## β-divanadium nitride [P-31m], (10-10) face
r²SCAN results
surface energy per unit area: 3.02 J m-2

## AuKS3 [C2/c]
r2SCAN+rVV10 results
formation energy: -0.51 eV/atom

## HfZrVN3 [P63mc]
PBEsol results
lowest Γ-point phonon frequency excluding acoustic modes (imaginary reported as negative): 58.03 cm^-1
phonon-limited basal-plane resistivity at 300 K: 47.86 micro-ohm cm
ρc (phonon-limited, 300 K): 42.94 micro-ohm cm
electron-phonon coupling constant λ: 0.379
electronic mean free path ℓ at 300 K: 6.341 nm

## Mg2PbSeTe2 [Cm]
r²SCAN results
formation energy: -0.90 eV/atom

## RbCO3 [R-3c], (11-20) biaxial strain, ε = -2.4%
r²SCAN results
lowest Γ-point phonon frequency excluding acoustic modes (imaginary reported as negative): -28.87 cm^-1

## V3CAs [Cmcm]
LDA results
remark: doubtful: it includes the strain energy of another functional's geometry
formation energy: -0.58 eV/atom

## As41Ge24Te27Se8 glass
r2SCAN+rVV10 results
remark: a learned potential made the glass
constant-volume specific heat (harmonic approximation, 100 K): 0.199 J/(g K)
constant-volume specific heat (harmonic approximation, 150 K): 0.236 J/(g K)
constant-volume specific heat (harmonic approximation, 200 K): 0.253 J/(g K)
constant-volume specific heat (harmonic approximation, 250 K): 0.262 J/(g K)
constant-volume specific heat (harmonic approximation, 300 K): 0.268 J/(g K)
constant-volume specific heat (harmonic approximation, 400 K): 0.273 J/(g K)

## Ag2MgTeSe4 [Imma], Imma atomic arrangement with 62% mixed pairs
PET-OMAD-S (machine-learned potential) results
formation energy: -0.30 eV/atom

## Y3TaPd12 [P4/mmm]
r²SCAN results
ωp: 3.45 eV
square root of the mean-square Fermi velocity: 6.63 ×10⁵ m/s
ρ0λ product: 28.8 ×10⁻¹⁶ Ω m²
min. plasma freq.: 3.43 eV
ħω_p (max): 3.48 eV
best-axis ρλ: 27.0 ×10⁻¹⁶ Ω m²

## Au2Sc7Te2 [Imm2]
r²SCAN results
real part of the dielectric function at 633 nm: -0.04
imaginary part of the dielectric constant at a wavelength of 633 nm: 13

## Si3Ge2Sn [I-4m2], at 1 gigapascals
TM results
remark: doubtful: the cell isn't fully relaxed
calculated bandgap energy: 0.09 eV

## SrVO3 [P21/m]
r2SCAN+U results
b-axis electron effective mass: 1.7 m_0
electron effective mass at 4° from the normal to the bc plane: 3.2 m_0
me* (4° from [001]): 5.2 m_0

## ordered Hf0.5Ti2.5Sn2 [P4/m], (001) biaxial strain, ε = +0.75%
PBEsol results
mean atomic volume: 19.4 Å³ per atom

## AlBi2Se4Br [C2/m]
r2SCAN shifted to the HSE06 gap + spin-orbit coupling results
calculated optical absorption onset relative to Eg: 0.21 eV
absorption threshold for vertical transitions at α = 10 μm⁻¹: 2.08 eV
absorption coefficient at 589 nm from direct transitions: 11 per μm
theoretical maximum power conversion efficiency of a 0.5 μm thick solar cell from direct absorption: 24.5 %

## Zn11ScGe [C2/m]
r²SCAN results
ħω_p (intraband, unscreened): 5.33 eV
smallest principal Drude plasma energy ħω_p: 4.68 eV
energy of the lowest plasmon mode: 12.98 eV
−ε′/ε″ (633 nm): 0.24
αs (opaque sample): 29 %
T_lum (film thickness 10 nm): 10 %

## Sn2CaO5 [P-1], (001) face, top layer a half-occupied layer of Sn, then O, from the bulk band edges
HSE06 results
VBM depth below vacuum: 8.10 eV

## W7Ti2La4O27 [P321], wavelength: 633, thickness: 10
r²SCAN results
b* value: 53
C*ab: 68
α_sol (flat surface): 40 %
reflectivity difference ΔR between polarisations at λ = 633 nm: 11 points
average C_abs/V of a small sphere in water (λ = 400–700 nm): 19.4 μm² per μm³
average C_abs/V of a small sphere in water (λ = 700–1350 nm): 36.3 μm² per μm³

## Ga4CdSb4Se [R3m], C atom occupying a Sb lattice site (CSb), at (0, 0, 0.75), Wyckoff 3a
DD-RSH-CAM results
(−1/0) level relative to the valence band maximum: 0.03 eV
(−1/0) level's depth below the conduction band minimum: 0.88 eV

## Cs5HBr4 [I4/mmm], (001) face, film thickness 17.6 Å
HISS+SOC results
VBM depth below vacuum: 4.75 eV

## SmRbSe2 [R-3m], calculated at 300 K
r2SCAN+rVV10 results
intragrain lattice thermal conductivity along a for a grain size of 100 nm: 3.0 W m-1 K-1
lattice thermal conductivity along the b axis within a single 100 nm grain: 3.0 W m-1 K-1
lattice thermal conductivity along the c axis within a single 100 nm grain: 1.5 W m-1 K-1

## Ga2Ca5N4 [Cmce]
r²SCAN results
magnetization M: 0.06 μB/atom

## MgB2C2 [Pnnm]
r2SCAN + spin-orbit coupling results
intrinsic Seebeck coefficient at 900 K: -203 μV K⁻¹

## Ba3Mg4Sn4 [Immm]
r²SCAN results
αs (opaque sample): 48 %
T_lum (film thickness 10 nm): 14 %
bandwidth of hyperbolic dispersion: 0.00 eV
avg. Im ε_inter for λ from 800 to 2500 nm: 9.5

## Ga7In2 [P-31m]
r²SCAN results
density: 6.529 g/cm³
average distance from each atom to its closest neighbor: 2.759 Å
a-axis length: 5.816 Å
c: 6.233 Å
⟨d⟩ from the Ga site to its 12 NNs: 3.090 Å